First-principles data

We ran B1WC on SrTiIrAl (F-43m) and found that its lowest optical phonon at the zone centre (negative if imaginary) is 126.1 cm⁻¹. We ran r2SCAN+rVV10 on K$_{2}$ScNpTe$_{4}$ (P2/m) and found that its volume is 34.4 Å³ per atom.